DFT results

Fe3IrPd12 (space group No. 123) | DFT-r2SCAN | states at Fermi level with spin-orbit coupling: 0.71 per eV per atom
Co5Rh (space group No. 12) | DFT-r2SCAN | elastic constant (C46): -4.4 GPa
ordered InAs0.875P0.125 (space group No. 216), antisite phosphorus on the indium sublattice (P_In), crystallographic site 16e, x/a = 0.13, y/b = 0.13, z/c = 0.13 | r2SCAN+rVV10 with HSE06 band edges (remark: further charges may be stable) | unpaired electrons (charge +2): 0.00 | unpaired electrons (charge +1): 1
BaNi2Ge2 (space group Cmcm) | DFT-r2SCAN | reflectance (450 nm): 42 % | reflectance (550 nm): 44 % | reflectance (633 nm): 48 % | reflectance (650 nm): 50 %
zircon-type ZrSiO4, palladium interstitial migration, doubly positive | DFT-r2SCAN | migration barrier (along [0 0 1]): 0.87 eV | upper bound on the migration barrier (in all three dimensions): 2.58 eV
Ca3Ag2In9 (space group No. 71) | DFT-r2SCAN | bulk modulus: 51 GPa
ordered AlSb0.5As0.5 (space group No. 122) | r2SCAN with spin–orbit coupling | undoped Seebeck coefficient with scattering by density of states (900 K): -226 μV/K
ordered CdBeSe0.5Te1.5 (space group No. 156) | PET-OMat-S (machine-learned potential) | volume: 28 Å³/atom
Tc2O2F3 (space group No. 15) | DFT-r2SCAN | mean electron mass: 4.50 m_e
SrNpO4 (space group C2/m) | DFT-r2SCAN | site moments (Np): 0.97 μB
MoNi5Pt6 (space group No. 71) | r2SCAN with spin–orbit coupling | spin magnetisation: 0.15 T
Sr3Pt3Zn2 (space group Cmcm) | DFT-r2SCAN | permittivity at 633 nm (ε1): -1.3 | permittivity at 633 nm (ε2): 15
GaSe2 (space group No. 2), two-dimensional crystal, 1L | HSE06+D3 | cleavage energy: 0.2 J/m2
Er5Au2Sb (space group I4/mcm) | DFT-r2SCAN (remark: metallic, and in good metals electrons carry most of the heat) | bulk over shear modulus: 2.54 | longitudinal sound speed: 3.20 km/s | transverse sound speed: 1.62 km/s | mean sound speed: 1.82 km/s | Debye temperature: 184 K | minimum lattice thermal conductivity: 0.41 W/(m K)
monoclinic ZrO2, lanthanum–vacancy defect pair (La_Zr–v_O) | DFT-HSE06 | transition level above valence band (-1/-2): 5.12 eV | transition level below conduction band (-1/-2): 0.08 eV
CoSb2 (space group Pnnm) | DFT-r2SCAN | volume: 20 Å³/atom
Cs2Li2GeO4(101) surface (space group No. 2), top layer Li, then 2 Cs | DFT-r2SCAN | outer atoms move out from slab middle (Li): -0.32 Å
BaRh2Si2(110) surface (space group No. 14), top layer Ba, then BaSi | DFT-r2SCAN | surface energy: 1.0 J/m2
Th2Fe3Si4 (space group No. 63), double counting: fixed, bands: pbesol, kelvin: 600 | PBEsol+DMFT at 600 K with a fixed double counting | magnetic ions' share of the states at the poorer edge of the gap by DMFT, taken as 0 if there is no gap or a wide band sets it: 0.00 %
ferroelectric orthorhombic HfO2, silver interstitial (Ag_i) | DFT-HSE06 (remark: further charges may be stable) | transition level above valence band (+3/+2): 0.71 eV | transition level below conduction band (+3/+2): 5.37 eV | transition level above valence band (+2/+1): 1.25 eV | transition level below conduction band (+2/+1): 4.84 eV | transition level above valence band (+1/-1): 4.47 eV | transition level below conduction band (+1/-1): 1.61 eV
NaCaPuF6 (space group No. 143) | r2SCAN+U | field gradient Vzz (Na): 1.34 ×10²¹ V/m² | field gradient's asymmetry (Na): 0.13 | quadrupole coupling size (Na): 3.37 MHz | highest NQR line (Na): 1.69 MHz | field gradient Vzz (Ca): 0.34 ×10²¹ V/m² | field gradient's asymmetry (Ca): 0.85
Cs2CoPdO4 (space group No. 12) | r2SCAN+U+rVV10 shifted to the HSE06 gap | refractive index at 589 nm (along c): 1.69 | refractive index at 589 nm (along b): 2.16 | refractive index at 589 nm (perpendicular to the bc plane): 3.78
CuIrF6 (space group No. 2), calculated at 300 K | DFT-r2SCAN | frequency below which heat is carried (50%): 59 cm-1 | frequency below which heat is carried (90%): 170 cm-1
RbSr2Ta3O10 (space group P4/mmm) | DFT-r2SCAN | mean Bader charge (Rb): 0.90 e | mean Bader charge (Sr): 1.64 e | mean Bader charge (Ta): 2.97 e | mean Bader charge (O): -1.31 e
Mg2BrCl3 (space group R-3m), Al on Mg's site, site 9e at 0.5 0 0 | r2SCAN+rVV10 with HSE06 band edges | zero phonon line (hole capture at charge 0): 4.89 eV | relaxation energy (hole capture at charge 0): 1.37 eV | mean phonon energy (hole capture at charge 0): 26 meV | lower bound on the Huang Rhys factor (hole capture at charge 0): 52.3 | classical barrier to nonradiative capture (hole capture at charge 0): 2.26 eV | emission peak if radiative (hole capture at charge 0): 3.52 eV
Hf2SnS6 (space group No. 164) | HSE06+D3 | lowest optical phonon at the zone centre (negative if imaginary): 12.12 cm⁻¹
Hf3NbO (space group No. 221) | DFT-r2SCAN | volume: 18 Å³/atom
tetragonal RuO2(110)/TaN(11-20) (P-62m) interface | r2SCAN+rVV10 | shortest distance across: 1.93 Å
Er2Mo3O10(SeO3)2·H2O (space group No. 11) | DFT-r2SCAN | elastic constant (C11): 138 GPa | elastic constant (C12): 50.5 GPa | elastic constant (C13): 40.4 GPa | elastic constant (C22): 212 GPa | elastic constant (C23): 41.7 GPa | elastic constant (C33): 125 GPa
ordered Zr0.5Ti0.5Si (space group No. 11) | DFT-r2SCAN | elastic constant (C11): 310 GPa | elastic constant (C12): 77.9 GPa | elastic constant (C13): 82.2 GPa | elastic constant (C22): 265 GPa | elastic constant (C23): 111 GPa | elastic constant (C33): 233 GPa
YWO4Br (space group C2/m) | DFT-r2SCAN | mean Bader basin volume (Y): 12.8 Å³ | mean Bader basin volume (W): 11.3 Å³ | mean Bader basin volume (O): 16.3 Å³ | mean Bader basin volume (Br): 35.7 Å³
Mn3TeO6 (space group No. 148) | r2SCAN+U | mean Bader charge (Mn): 1.56 e | mean Bader charge (Te): 3.40 e | mean Bader charge (O): -1.35 e